DFT results

crystal & symmetry & method & result \\
\hline
Li2GeSe3 & Imm2 & HSE & volume of the unit cell 283.1 Å³; number of atoms in the cell 12 \\
Cs2TeICl5 & I4mm & PET-MAD-S 1.6 (machine-learned potential) & unit-cell volume (18 atoms) 637.8 Å³; volume per atom 35.43 Å³ \\
PbHg2SSe2 & Cmc21 & mBEEF & cell volume V 755.5 Å³; number of atoms in the cell 24 \\
CuSn4 & Ccce & r²SCAN+D3(BJ)+SOC & unit-cell volume (Z = 4) 468.3 Å³ \\
PtNiGe2 & Pmc21 & PET-OMat-S (machine-learned potential) & volume of the unit cell 121.9 Å³; number of atoms in the cell 8 \\
Ca3CuAl3Ge2 & P-62m & AM05 & unit-cell volume 178.9 Å³; number of atoms in the cell 9 \\
HfSnP2I2 & Pm & optB88-vdW & conventional cell volume (Z = 1) 184.4 Å³; volume per atom 30.74 Å³ \\
Sr3SnSe4 & Cmmm & r²SCAN & unit cell volume 484.0 Å³; number of formula units Z 2; volume per atom 30.25 Å³ \\
SrAsP & Pna21 & GGA-PBEsol & volume of the unit cell 340.3 Å³; number of formula units Z 4 \\
SiGe5N8 & Pm & HSE & unit cell volume 166.8 Å³; number of formula units Z 1 \\
Hf3TiMo2Pt2 & I4mm & r²SCAN & conventional cell volume 279.3 Å³; number of formula units Z 2 \\
K2B4O7 & P-1 & GGA-PBEsol & unit-cell volume 623.0 Å³; number of formula units Z 4 \\
V2OsC & P63/mmc & r²SCAN & volume of the unit cell 90.88 Å³; number of atoms in the cell 8 \\
Zr4NiCu & I422 & HSE & cell volume (12 atoms) 224.2 Å³ \\
AuGaO2 & R3m & DFT-LDA & unit cell volume (hexagonal axes) 154.2 Å³; number of atoms in the cell 12 \\
Ni3N2 & R-3c & GGA-PBEsol & unit cell volume (hexagonal axes) 272.7 Å³; number of formula units Z 6 \\
Ni5Ga2Si & I4/mmm & r²SCAN & unit cell volume (16 atoms) 179.1 Å³ \\
ordered SnS0.5Se0.5 & Imma & GGA-PBE & unit cell volume (32 atoms) 843.9 Å³; volume per atom 26.37 Å³ \\
CrSi2 & I4/mmm & GGA-PBEsol & volume of the conventional unit cell 69.67 Å³; number of atoms in the cell 6; volume per atom 11.61 Å³ \\
Ba3CuTa2O9 & C2/m & r²SCAN & volume of the conventional unit cell (Z = 2) 411.6 Å³; volume per atom 13.72 Å³ \\
double perovskite Ba2MgWO6 & Fm-3m & vdW-DF2 & conventional cell volume (Z = 4) 572.0 Å³ \\
Nb2V5Mo5 & C2/m & r²SCAN & unit cell volume (Z = 2) 360.0 Å³ \\
ZrSi3C2Ge2 & Pm & SevenNet-l3i5 (machine-learned potential) & cell volume (8 atoms) 132.3 Å³ \\
WO3 & P4/nmm & WC & conventional cell volume 111.2 Å³; number of atoms in the cell 8 \\